DFT results

compound, symmetry, method, result
VW3, No. 65, PET-MAD-S 1.6 (machine-learned potential), unit cell volume 123.0 Å³; number of formula units Z 2
ZrSi2CGe2, No. 44, DFT-LDA, cell volume (Z = 2) 225.3 Å³